Simulation summary

According to r2SCAN with HSE06 band edges, antisite Si on the B sublattice in CaSi(BO₃)₂ in R3̄ has an emission linewidth at 300 K for hole capture by the -1 charge state of 0.89 eV.
At the r2SCAN with HSE06 band edges level, Li on Zn's site in LiZn(CO3)(OH) in Pmn21 (remark: further charges may be stable) shows a luminescence band width at 300 K for capture of an electron by the defect with charge 0 of 0.87 eV.
At the r2SCAN with HSE06 band edges level, a N vacancy in LiBeN in P2₁/c shows a luminescence band width at 300 K for capture of an electron by the defect with charge +2 of 0.65 eV.
According to r2SCAN with HSE06 band edges, substitutional Mn on the Mg site in double perovskite Sr₂MgWO₆ in I4/m (remark: further charges may be stable) has an emission linewidth at 300 K for hole capture by the +1 charge state of 0.79 eV.
According to r2SCAN+rVV10 with HSE06 band edges, substitutional Sb on the Ge site in PdGeSeS₂ in C2/m has an emission linewidth at 300 K for hole capture by the 0 charge state of 0.33 eV.
At the r2SCAN with HSE06 band edges level, the F self-interstitial in cubic CaF₂ shows a luminescence band width at 300 K for capture of an electron by the defect with charge 0 of 0.88 eV.
According to r2SCAN with HSE06 band edges, substitutional Mg on the Sm site in rhombohedral SmOF (remark: further charges may be stable) has a luminescence band width at 300 K for capture of an electron by the defect with charge 0 of 0.78 eV.
At the r2SCAN+rVV10 with HSE06 band edges level, a Te vacancy in ordered ZnTe₀.₈S₀.₂ in Imm2 (4d position, fractional coordinates 0, 0.3, 0.29) shows an emission linewidth at 300 K for hole capture by the -2 charge state of 0.30 eV.
According to r2SCAN+rVV10 with HSE06 band edges, substitutional Br on the Se site in InSe₃ in P1 (site 1a: 0.56 0.9 0.86) has an emission linewidth at 300 K for hole capture by the -1 charge state of 0.34 eV.
At the r2SCAN with HSE06 band edges level, substitutional N on the O site in SrBiO₂Br in Cmcm shows a luminescence band width at 300 K for capture of an electron by the defect with charge 0 of 0.52 eV.
According to r2SCAN with HSE06 band edges, substitutional As on the S site in RbPt₂S₃ in R3̄m has an emission linewidth at 300 K for hole capture by the -1 charge state of 0.27 eV.
At the HSE06 level, interstitial O in MgNb2O6 in Pbcn shows a luminescence band width at 300 K for capture of an electron by the defect with charge +1 of 0.83 eV.